First-principles data

## D03 W3Ta, W vacancy hopping, path: the easiest
r²SCAN on a learned potential's paths results
Em: 3.15 eV